Simulation summary

formula, space group, functional, magnetic polarization J [T]
monoclinic NbVO₄, P2₁/c, r2SCAN+U, 0.35